DFT results

r2SCAN meta-GGA gives BaSnP (P4/nmm) a unit cell volume of 196.3 Å³, a number of formula units Z of 2 and a volume per atom of 32.71 Å³.
r2SCAN meta-GGA predicts that Ba6Y2Ga4O15 (P2/c) has a unit cell volume of 878.0 Å³ and a number of formula units Z of 2.
DFT (PBE) predicts that TiTaAl4 (Amm2) has a unit cell volume (Z = 2) of 192.4 Å³.
r2SCAN meta-GGA gives SrPdAuAl2 (P4/nmm) a unit cell volume of 206.0 Å³, a number of formula units Z of 2 and a volume per atom of 20.60 Å³.